When a Sr3SnO(100)/Sc4C3(100) Schottky contact is calculated with r2SCAN+rVV10 with HSE06 band edges (remark: this method failed a lab check: a barrier's change between two metals on one substrate), the n-SBH is 0.72 eV and the p-SBH is 0.25 eV.